DFT results

CsTaO3 (Fd-3m) was studied in HSE06, where its theoretical direct band gap equals 4.59 eV.

Within r2SCAN+D3(BJ)-ATM, YZr5Al4 (P4/mmm) (remark: doubtful: the average over energy may be far from the value at the Fermi level itself, and can even change the other way) is found to have a N(E) within ~0.2 eV of EF of 0.859 states/eV per atom.

Within r²SCAN, Mn5Co (Cmmm, No. 65) is found to have a compression modulus of 94 GPa.

Within GGA-PBEsol, a neutral Ca-on-Ge antisite in Ca2GeP2 (Cmc2_1, No. 36) (relative to the pure elements, supercell of 30 atoms) is found to have a defect formation enthalpy ΔHf of -0.58 eV.